DFT results

| formula | symmetry | system | theory | remark | substitution energy E<sub>sub</sub> [eV] |
|---|---|---|---|---|---|
| α-TiCr<sub>2</sub> | - | Ca replacing Cr, substituted fraction x = 1/16 | r2SCAN | - | 5.32 |
| CaNbPd<sub>6</sub> | #123 | La replacing Ca, substituted fraction x = 1/4 | PBEsol | doubtful | -0.98 |
| TiPd<sub>2</sub> | #139 | W replacing Pd, substituted fraction x = 1/18 | r2SCAN+D3(BJ) | doubtful: it includes the strain energy of another functional's geometry | 2.50 |
| Ge<sub>5</sub>Si<sub>9</sub>C<sub>2</sub> | #8 | Pb replacing Si (site 6 of 9), substituted fraction x = 1/27 | PBEsol | - | 1.61 |
| NbPt<sub>6</sub>In | #123 | Ta replacing Nb, substituted fraction x = 1/4 | r2SCAN+SOC | doubtful: it includes the strain energy of another functional's geometry | -0.28 |
| BaCaZnSe3 | Cmcm | La substituting for Ba, 1 in 6 | HSE06 | doubtful: it includes the strain energy of another functional's geometry | 1.28 |
| Ba<sub>3</sub>Ag<sub>2</sub> | #148 | La replacing Ba (14-fold site), substituted fraction x = 1/18 | HSE06 | - | 0.23 |
| TaP | I41md | As substituting for P, 1 in 18 | r2SCAN+rVV10 | doubtful: it includes the strain energy of another functional's geometry | 0.86 |
| MgHgZn<sub>2</sub>Te<sub>4</sub> | #160 | Al replacing Zn (site 2 of 2), substituted fraction x = 1/8 | HSE06 | doubtful: it includes the strain energy of another functional's geometry | 1.33 |
| HfNi<sub>2</sub>Si<sub>2</sub> | #139 | Au replacing Hf, substituted fraction x = 1/5 | optPBE-vdW | - | 3.62 |
| Ca<sub>5</sub>SbP<sub>2</sub> | #69 | Te replacing P, substituted fraction x = 1/8 | r2SCAN+SOC | doubtful: it includes the strain energy of another functional's geometry | 0.02 |
| SrPtZn | #187 | In replacing Zn, substituted fraction x = 1/8 | r2SCAN | - | 0.13 |